Computed values

Formula & Symmetry & Method & Result \\
\hline
rhombohedral Co2Fe5 & R-3m, #166 & r²SCAN+SOC & orbital magnetic moment of cobalt with spins along c 0.062 μB; orbital moment of Co for a-axis magnetisation 0.062 μB \\
monoclinic TlCu2O10Se2 & C2/m, #12 & r²SCAN+SOC & orbital magnetic moment of copper with spins along [0.94 0 1] 0.004 μB; m_orb(Cu) for M ∥ b 0.003 μB \\
orthorhombic FeHf2Sc & Cmcm, #63 & r²SCAN+SOC & orbital moment of Hf for a-axis magnetisation -0.010 μB; orbital moment of Fe for a-axis magnetisation 0.035 μB \\
orthorhombic NiCoFeTi & Pmmm, #47 & r²SCAN+SOC & orbital moment of Fe for a-axis magnetisation 0.048 μB; orbital moment of Co for a-axis magnetisation 0.045 μB; orbital moment of Ni for a-axis magnetisation 0.004 μB; m_orb(Ti) for M ∥ b -0.005 μB \\
cubic SnFe4Hf & F-43m, #216 & r²SCAN+SOC & orbital moment of Hf for a-axis magnetisation -0.039 μB; orbital moment of Fe for a-axis magnetisation 0.052 μB; orbital moment of Sn for a-axis magnetisation 0.004 μB \\
tetragonal CuCoLa2N & P4/mmm, #123 & r²SCAN+SOC & orbital moment of La for a-axis magnetisation -0.001 μB; orbital moment of Co for a-axis magnetisation 0.059 μB; orbital moment of N for a-axis magnetisation 0.002 μB; orbital magnetic moment of cobalt with spins along c 0.072 μB; orbital magnetic moment of nitrogen with spins along c -0.002 μB \\
orthorhombic Co2Y2SiC & Immm, #71 & r²SCAN+SOC & μ_orb of Co (spins ∥ [210]) 0.034 μB \\
Li2VCl4 & Cmmm & r²SCAN+SOC & orbital moment of V for a-axis magnetisation -0.022 μB; m_orb(V) for M ∥ b -0.022 μB \\
orthorhombic NiCo2 & Pnma, #62 & r²SCAN+SOC & m_orb(Ni) for M ∥ b 0.041 μB; orbital magnetic moment of nickel with spins along c 0.038 μB \\
Hf2Co2Zn3 & C2/m & r²SCAN+SOC & m_orb(Co) for M ∥ b 0.052 μB \\
cubic RhFe4W & F-43m, #216 & r²SCAN+SOC & orbital moment of W for a-axis magnetisation -0.058 μB; orbital moment of Fe for a-axis magnetisation 0.082 μB; orbital moment of Rh for a-axis magnetisation 0.059 μB \\
tetragonal Co2Fe2V2GeSi & P-4m2, #115 & r²SCAN+SOC & orbital magnetic moment of cobalt with spins along c 0.027 μB; orbital moment of Co for a-axis magnetisation 0.027 μB \\
V2AsN & P63/mmc & r²SCAN+SOC & orbital magnetic moment of vanadium with spins along c -0.015 μB; orbital moment of V for a-axis magnetisation -0.012 μB \\
tetragonal FeSc2GeC & P4/mmm, #123 & r²SCAN+SOC & orbital magnetic moment of iron with spins along c 0.053 μB \\
Nb6MnAl2 & P-62m & r²SCAN+SOC & orbital moment of Mn for a-axis magnetisation 0.002 μB \\
cubic AgCo4Hf & F-43m, #216 & r²SCAN+SOC & orbital moment of Hf for a-axis magnetisation -0.027 μB; orbital moment of Co for a-axis magnetisation 0.093 μB; orbital moment of Ag for a-axis magnetisation 0.003 μB \\